DFT results

DFT-HSE06 predicts that Sr3Pd3Ga2Sn [Ima2] (remark: doubtful: it includes the strain energy of another functional's geometry) has a configurational energy (Amm2 ordering taken as zero) of 4.034 meV per atom.